PET-OMAD-S+D3(BJ) (machine-learned potential) gives CaZnSiGeN4 (space group I-4) a unit cell volume (Z = 2) of 184.9 Å³.
DFT (r2SCAN) predicts that YScSe2O6F2 (space group Pm) has a unit cell volume (12 atoms) of 186.0 Å³.
DFT (r2SCAN) predicts that MnFeAs (space group P-62m) has a unit cell volume (9 atoms) of 127.3 Å³.
DFT (r2SCAN) gives Co7Si16As (space group Fm-3m) a unit cell volume (96 atoms) of 1252 Å³.
DFT-PBE gives hexagonal HfB2 a unit cell volume (Z = 1) of 29.67 Å³ and a volume per atom of 9.890 Å³.
DFT (r2SCAN) predicts that Sc2Au3Sb3 (space group Imm2) has a unit cell volume (Z = 2) of 396.8 Å³.
SevenNet-l3i5 (machine-learned potential) gives Mg2Sr (space group Fd-3m) a unit cell volume of 751.6 Å³ and a number of formula units Z of 8.
PET-MAD-S 1.6 (machine-learned potential) predicts that Mg2CdSc6In3 (space group C2/m) has a unit cell volume of 536.4 Å³ and a number of formula units Z of 2.
rVV10 predicts that Kr (space group Fm-3m) has a unit cell volume (4 atoms) of 168.6 Å³ and a volume per atom of 42.16 Å³.
DFT-PBEsol predicts that Pd2Au (space group C2/c) has a unit cell volume of 184.6 Å³ and a number of formula units Z of 4.
DFT (r2SCAN) predicts that Na2PtH4 (space group I4/mmm) has a unit cell volume of 181.0 Å³ and a number of atoms in the cell of 14.
PET-OMat-S+D3(BJ) (machine-learned potential) gives MgF2 (space group Imma) a unit cell volume of 221.8 Å³ and a number of formula units Z of 4.
SOGGA gives Ta3Sn (space group Cmmm) a unit cell volume of 144.6 Å³ and a number of atoms in the cell of 8.
r²SCAN+D3(BJ)-ATM predicts that Nb3W3Mo2 (space group Immm) has a unit cell volume of 261.7 Å³, a number of formula units Z of 2 and a volume per atom of 16.36 Å³.
PET-MAD-S 1.6 (machine-learned potential) predicts that Na3Li2F5 (space group R-3m) has a unit cell volume (hexagonal axes) of 314.9 Å³, a number of formula units Z of 3 and a volume per atom of 10.50 Å³.
DFT-PBE gives In3AlP3Sb (space group Amm2) a unit cell volume (16 atoms) of 352.8 Å³ and a volume per atom of 22.05 Å³.
SevenNet-0 (machine-learned potential) gives Ru2FePd5 (space group I4/mmm) (remark: not the ground state) a unit cell volume (16 atoms) of 233.6 Å³.
r²SCAN+rVV10 predicts that YScAg4 (space group Cmmm) has a unit cell volume (Z = 2) of 235.1 Å³ and a volume per atom of 19.59 Å³.
DFT-PBE gives DyY9FeIn3 (space group P63/mmc) a unit cell volume of 795.2 Å³, a number of atoms in the cell of 28 and a volume per atom of 28.40 Å³.
DFT (r2SCAN) predicts that CsGeBrCl2 (space group Pna21) has a unit cell volume (Z = 4) of 708.0 Å³.
Stillinger-Weber (force field) gives Cd4HgS2Te3 (space group Cm) a unit cell volume (20 atoms) of 600.3 Å³.
EAM (force field) predicts that Ta10MoWCo8 (space group I4/mmm) has a unit cell volume of 590.5 Å³ and a number of atoms in the cell of 40.
SevenNet-0 (machine-learned potential) predicts that Mg2CoSn (space group P63/mmc) has a unit cell volume of 145.4 Å³ and a number of formula units Z of 2.
vdW-DF3-opt2 gives BiTeI (space group P3m1) a unit cell volume of 113.6 Å³ and a number of atoms in the cell of 3.
MS-B86bl predicts that Zr6CSn (space group R-3) has a unit cell volume (hexagonal axes) of 502.3 Å³ and a number of formula units Z of 3.
GFN1-xTB (tight binding) predicts that Sn14GeC (space group F-43m) has a unit cell volume (64 atoms) of 1903 Å³ and a volume per atom of 29.73 Å³.
PET-OMAD-S (machine-learned potential) predicts that zinc-blende TiC has a unit cell volume (Z = 4) of 102.9 Å³.
r²SCAN+rVV10 gives HgGa2SnP4 (space group I-4) a unit cell volume (Z = 2) of 358.1 Å³.
DFT-PBEsol gives NaAuC2 (space group P4/mmm) a unit cell volume (Z = 1) of 71.60 Å³.
MEAM (force field) gives L10 VPt a unit cell volume (2 atoms) of 28.05 Å³.
DFT (LDA) predicts that InGeSb (space group R-3m) has a unit cell volume (hexagonal axes) of 545.5 Å³ and a number of atoms in the cell of 18.
PET-OMAD-S (machine-learned potential) gives Pb3S2Se (space group Cmcm) a unit cell volume (24 atoms) of 639.3 Å³.